DFT results

intermetallic Zr₄PdAg [#65] by r²SCAN => incompressibility 119 GPa
intermetallic Zr₂CrCo₃ [#166] by r²SCAN => incompressibility 142 GPa